1. Ca2ScAsS2 (space group I4/mmm): r2SCAN meta-GGA net moment per formula unit 0.00 μB
2. FrCrSe2 (space group R-3m): optB86b-vdW+U (remark: another spin order may be lower) net moment per formula unit 3.0 μB
3. Ni<sub>3</sub>Zr<sub>3</sub>Sb<sub>4</sub> (space group I-43d): HSE06+D3 net moment per formula unit 0.00 μB
4. Ga<sub>2</sub>SiTe (space group I-42d): r2SCANh net moment per formula unit 0.00 μB